Simulation summary

compound & case & method & share of the density of states projected onto magnetic ions at the poorer edge of that gap [%] \\
\hline
hexagonal MnScO3 & double counting: following, bands: pbesol, kelvin: 600 & PBEsol+DMFT at 600 K & 62 \\